Computed values

PtRhScSn in I4̄m2, No. 119 by DFT-r2SCAN => unit-cell volume (Z = 2) 134.9 Å³
Cl₄CuFe in P4̄2c, No. 112 by r2SCAN+U+rVV10 => cell volume 281.6 Å³, number of formula units Z 2
CoNi6Sb in P4/mmm by DFT-PBEsol => unit-cell volume 91.60 Å³, number of atoms in the cell 8
InNi₆Te₂ in I4mm, No. 107 by r2SCAN+rVV10 => unit cell volume 268.4 Å³, number of formula units Z 2
rock-salt EuSe in Fm3̄m, No. 225 by PBEsol, at 300 K with vibrations, on the crystal relaxed again in that => volume of the unit cell 216.2 Å³, number of atoms in the cell 8
HgIn2Se4 in I-4 by DFT-PBE => unit-cell volume (14 atoms) 427.1 Å³, volume per atom 30.51 Å³
AlBiCdMgTe₂ in Imm2, No. 44 by r2SCAN+rVV10 => unit cell volume (12 atoms) 399.7 Å³
Ag₅BiF₈ in C2/m, No. 12 by WC => unit cell volume 442.3 Å³, number of atoms in the cell 28
Au₉HfNb₂ in P3̄m1, No. 164 by DFT-PBEsol => volume of the conventional unit cell 211.0 Å³, number of formula units Z 1
GeI2 in P63/mmc by r2SCAN+D4 => unit-cell volume 217.0 Å³, number of atoms in the cell 6
H₆RhYb₂ in Fm3̄m, No. 225 by DFT-r2SCAN => cell volume (36 atoms) 361.1 Å³
Ba2PbZr3O9 in C2 by DFT-PBEsol => volume of the conventional unit cell 437.8 Å³, number of formula units Z 2
Al₁₅As₃₂BGa₁₆ in I4̄2m, No. 121 by r2SCANh => unit cell volume (Z = 2) 2862 Å³
Zr3Se2 in I4/mmm by r2SCAN+D3(BJ)-ATM => conventional cell volume 216.8 Å³, number of formula units Z 2
BaKNbO₆Ti in F4̄3m, No. 216 by DFT-r2SCAN => unit cell volume 511.0 Å³, number of formula units Z 4
Au₅Cu₂Hg in I4/mmm, No. 139 by DFT-HSE06 => unit cell volume (Z = 2) 267.4 Å³